{"compound": "InAl7N5AsP2", "space_group": "Pm", "method": "TM", "alloy formation enthalpy from the Pm parent compounds InAl7N5P3 and InAl7N5As3 [meV atom⁻¹]": -4.475}